According to r2SCAN+rVV10, C [Immm] has a calculated E_g^dir of 1.09 eV. Experiment gives C (diamond, Fd-3m) a smallest direct gap of 7.3 eV (298 K). According to HSE, monoclinic MnB₂S₄O₁₆ [P2₁/c, #14] has a calculated E_g^dir of 6.81 eV. At the r2SCAN+rVV10 level, CsYCd2Br8 [C2/m] shows a calculated E_g^dir of 3.23 eV. At the r²SCAN level, rhombohedral ZnGa₂TiO₆ [R3, #146] shows a calculated E_g^dir of 3.53 eV. At the HSE level, double perovskite Sr₂TmSbO₆ (remark: 4f levels left out) shows a calculated E_g^dir of 5.76 eV, a calculated band gap in the presence of spin-orbit coupling of 5.69 eV and a calculated minimum vertical band gap in the presence of SOC of 5.76 eV. At the r2SCAN+U+rVV10 level, rhombohedral NiMn₃O₈ [R-3m, #166] shows a calculated E_g^dir of 1.39 eV. At the HSE level, RbNdTa2O7 [P4/mmm] (remark: 4f levels left out) shows a calculated E_g^dir of 3.96 eV, a calculated band gap in the presence of spin-orbit coupling of 3.64 eV and a calculated minimum vertical band gap in the presence of SOC of 3.87 eV. As measured, RbNdTa2O7 (phase not stated) has a band gap of 4.54 eV (powder). At the HSE level, MgZnS2 [I-42d] shows a calculated E_g^dir of 3.94 eV. According to HSE, olivine-type Ca₂SnS₄ has a calculated E_g^dir of 3.44 eV, a calculated band gap in the presence of spin-orbit coupling of 3.42 eV and a calculated minimum vertical band gap in the presence of SOC of 3.42 eV. Measurements on Ca2SnS4 (orthorhombic) find a band gap of 2.32 eV. According to HSE, monoclinic Na₃Sc₂TiS₆ [C2/m, #12] has a calculated E_g^dir of 1.95 eV. At the r²SCAN level, tetragonal Cs₂PtF₅ [P4/mmm, #123] shows a calculated E_g^dir of 1.14 eV. At the HSE level, tetragonal Sr₂HfO₄ [P4₂/ncm, #138] shows a calculated E_g^dir of 5.48 eV, a calculated band gap in the presence of spin-orbit coupling of 5.41 eV and a calculated minimum vertical band gap in the presence of SOC of 5.45 eV.